DFT results

1. pyrophanite (TiMnO$_{3}$): HSE06 (remark: without scattering by spins) HSE06 lattice thermal conductivity in the a direction at room temperature from the phonon BTE 7.43 W/m-K, b-axis lattice thermal conductivity at room temperature (HSE06, phonon BTE) 7.43 W/m-K, lattice part of the thermal conductivity parallel to c at room temperature (Boltzmann transport theory, HSE06 hybrid DFT) 6.32 W/m-K, isotropic average of κ$_{l}$ at room temperature in the absence of isotopic disorder (HSE06 Boltzmann transport calculation) 7.07 W/m-K, lattice thermal conductivity along the most conductive direction at room temperature from the Boltzmann transport equation with HSE06 7.43 W/m-K
2. CsRbNa2Cd2O4 (space group C2): PBEsol cell volume per atom 18.4 Å³ per atom